Sr2Zn2In (Cmmm) / r2SCAN / EFG V_zz (Sr) 1.60 ×10²¹ V/m² / (V_xx − V_yy)/V_zz at the Sr site 0.95 / modulus of the strontium nuclear quadrupole coupling e²Qq/h 11.8 MHz / maximum strontium nuclear quadrupole resonance (NQR) frequency 1.82 MHz / EFG V_zz (Zn) 5.35 ×10²¹ V/m² / (V_xx − V_yy)/V_zz at the Zn site 0.44
tetragonal La2AgAl7 (P4mm) / r2SCAN / EFG V_zz (Ag) -0.80 ×10²¹ V/m² / (V_xx − V_yy)/V_zz at the Ag site 0.00
MnP-type RuP / r2SCAN / EFG V_zz (Ru) 6.62 ×10²¹ V/m² / (V_xx − V_yy)/V_zz at the Ru site 0.74 / modulus of the ruthenium nuclear quadrupole coupling e²Qq/h 73.7 MHz / maximum ruthenium nuclear quadrupole resonance (NQR) frequency 20.4 MHz / EFG V_zz (P) -5.77 ×10²¹ V/m² / (V_xx − V_yy)/V_zz at the P site 0.47
Na5AgAs2 (P63/mmc) / r2SCAN+rVV10 / EFG V_zz (Ag) -24.1 ×10²¹ V/m² / (V_xx − V_yy)/V_zz at the Ag site 0.00 / EFG V_zz (As) 5.45 ×10²¹ V/m² / (V_xx − V_yy)/V_zz at the As site 0.00 / modulus of the arsenic nuclear quadrupole coupling e²Qq/h 41.0 MHz / maximum arsenic nuclear quadrupole resonance (NQR) frequency 20.5 MHz
tetragonal Nb2RuSi2 (P4/mbm) / r2SCAN / EFG V_zz (Nb) -5.59 ×10²¹ V/m² / (V_xx − V_yy)/V_zz at the Nb site 0.67 / modulus of the niobium nuclear quadrupole coupling e²Qq/h 43.3 MHz / maximum niobium nuclear quadrupole resonance (NQR) frequency 6.94 MHz / EFG V_zz (Ru) -0.65 ×10²¹ V/m² / (V_xx − V_yy)/V_zz at the Ru site 0.00
orthorhombic SrAu3 (Pmmm) / r2SCAN / EFG V_zz (Sr) 1.93 ×10²¹ V/m² / (V_xx − V_yy)/V_zz at the Sr site 0.07 / modulus of the strontium nuclear quadrupole coupling e²Qq/h 14.2 MHz / maximum strontium nuclear quadrupole resonance (NQR) frequency 2.37 MHz
monoclinic RbK4Cl5 (C2/m) / r2SCAN+rVV10 / EFG V_zz (Rb) 1.06 ×10²¹ V/m² / (V_xx − V_yy)/V_zz at the Rb site 0.41 / modulus of the rubidium nuclear quadrupole coupling e²Qq/h 3.43 MHz / maximum rubidium nuclear quadrupole resonance (NQR) frequency 1.76 MHz
hexagonal Mn4AlSiC2 (P-6m2) / r2SCAN / EFG V_zz (Al) -2.47 ×10²¹ V/m² / (V_xx − V_yy)/V_zz at the Al site 0.00 / modulus of the aluminum nuclear quadrupole coupling e²Qq/h 8.75 MHz / maximum aluminum nuclear quadrupole resonance (NQR) frequency 2.63 MHz / EFG V_zz (Si) -6.29 ×10²¹ V/m² / (V_xx − V_yy)/V_zz at the Si site 0.00
hexagonal Zr2Co3Al (P63/mmc) / r2SCAN / EFG V_zz (Zr) 4.73 ×10²¹ V/m² / (V_xx − V_yy)/V_zz at the Zr site 0.51 / modulus of the zirconium nuclear quadrupole coupling e²Qq/h 20.1 MHz / maximum zirconium nuclear quadrupole resonance (NQR) frequency 5.77 MHz / EFG V_zz (Co) 2.45 ×10²¹ V/m² / (V_xx − V_yy)/V_zz at the Co site 0.78
monoclinic RhGeSb (P21/c) / r2SCAN / EFG V_zz (Rh) -1.60 ×10²¹ V/m² / (V_xx − V_yy)/V_zz at the Rh site 0.84 / EFG V_zz (Ge) -15.0 ×10²¹ V/m² / (V_xx − V_yy)/V_zz at the Ge site 0.19 / modulus of the germanium nuclear quadrupole coupling e²Qq/h 71.3 MHz / maximum germanium nuclear quadrupole resonance (NQR) frequency 11.8 MHz
rhombohedral Na3Ag3CdBr8 (R-3m) / r2SCAN+rVV10 / EFG V_zz (Cd) 0.42 ×10²¹ V/m² / (V_xx − V_yy)/V_zz at the Cd site 0.00
triclinic AuPaCl6 (P-1) / r2SCAN+rVV10 / EFG V_zz (Pa) 29.9 ×10²¹ V/m² / (V_xx − V_yy)/V_zz at the Pa site 0.06